Calculated properties

We ran DFT (r2SCAN) on La3Pt4Ga7 (space group C2/m) and found that its average atomic basin volume of lanthanum from Bader analysis is 20.6 Å³, its average atomic basin volume of platinum from Bader analysis is 24.7 Å³ and its average atomic basin volume of gallium from Bader analysis is 16.4 Å³.
We ran DFT (r2SCAN) on HfZrCu2Sn4 (space group P4mm) and found that its 11 component of the elastic stiffness tensor in Voigt notation is 162 GPa, its 12 component of the elastic stiffness tensor in Voigt notation is 78.5 GPa, its 13 component of the elastic stiffness tensor in Voigt notation is 76.9 GPa, its 33 component of the elastic stiffness tensor in Voigt notation is 141 GPa, its 44 component of the elastic stiffness tensor in Voigt notation is 43.9 GPa and its 66 component of the elastic stiffness tensor in Voigt notation is 66.8 GPa.
When Au₂In₂Rb (space group No. 12) is calculated with DFT (r2SCAN), the unscreened intraband plasma energy is 4.53 eV, the lowest bare plasma energy over all polarisations is 3.72 eV, the energy of the lowest plasmon mode is 7.64 eV, the localized surface plasmon resonance quality factor −ε1/ε2 at 633 nm is 0.69, the solar absorptance αs (opaque) is 37 % and the luminous transmittance T_lum for a 10 nm thin film is 38 %.
When STi₂ (space group No. 194) (on the lattice of Ti2Se) is calculated with DFT (r2SCAN), the DOS within ~0.2 eV of EF is 0.772 states/eV per atom.
We ran DFT (r2SCAN) on Fe6NiRh5 (space group Immm) and found that its Drude plasma frequency is 4.89 eV, its Fermi-surface rms average of vF is 3.82 ×10⁵ m/s, its λ × ρ0 is 12.9 ×10⁻¹⁶ Ω m², its minimum plasma energy ħω_p is 4.76 eV, its max. plasma freq. is 5.14 eV and its figure of merit ρλ along the optimal transport axis is 9.76 ×10⁻¹⁶ Ω m².
We ran HSE06+SOC on p-type transport in LaSe₂ (space group No. 14) and found that its Seebeck coefficient S at T = 900 K and doping concentration 1e+18 cm⁻³ is 330 μV K⁻¹, its Seebeck coefficient S at T = 900 K and doping concentration 1e+19 cm⁻³ is 445 μV K⁻¹, its Seebeck coefficient S at T = 900 K and doping concentration 1e+20 cm⁻³ is 259 μV K⁻¹ and its Seebeck coefficient S at T = 900 K and doping concentration 1e+21 cm⁻³ is 70 μV K⁻¹.
When Pd solute in W at 400 K is calculated with DFT (r2SCAN), the free energy change per solute atom on segregation from the bulk to grain boundaries is -1.419 eV, the strongest segregation energy is -1.925 eV and the solute misfit volume is -0.604 Å³.
When Fe₁₅Ir (space group No. 221) is calculated with DFT (r2SCAN), the orientation-averaged linear expansion coefficient α(300 K) is 11.0 10⁻⁶/K, the average linear CTE (300–1000 K) is 12.0 10⁻⁶/K, the full-QHA average linear expansion coefficient α at 300 K is 11.7 10⁻⁶/K, the electronic contribution to the thermal expansion coefficient is 0.3 10⁻⁶/K, the average Gruneisen parameter at 300 K is 1.87 and the thermal pressure coefficient at 300 K is 6.0 MPa/K.
We ran DFT (r2SCAN) on KO₂Pu (space group No. 194) and found that its formation energy relative to the convex hull is 5 meV atom⁻¹, its cohesive energy Ec is 5.16 eV per atom, its theoretical density is 7.52 g/cc and its energy of formation including the spin-orbit interaction is -2.699 eV per atom.
We ran hybrid DFT (HSE06) on Al on Si's site next to O on N's site in β-Si3N4 (space group P63/m) (remark: the host may rearrange around Al_Si–O_N(-2)) and found that its spin magnetic moment in the -2 charge state is 0 Bohr magnetons.
We ran r²SCAN+rVV10 on a ScSb(100) (Fm3̄m)/SnO₂(110) (P4₂/mnm) stack and found that its smallest cross-interface atomic separation is 1.99 angstrom and its dipole-induced potential shift at the interface is -1.48 eV.
We ran r²SCAN+rVV10 on Au₅Cu (space group No. 65) and found that its DOS within ~0.2 eV of EF is 0.252 states/eV per atom.